DFT (r2SCAN) run on Co₂GeSe(110) (Pmc2₁) (remark: on (110), next to Co) finished: energy of the H₂ dissociation transition state with the r2SCAN functional = 0.01 eV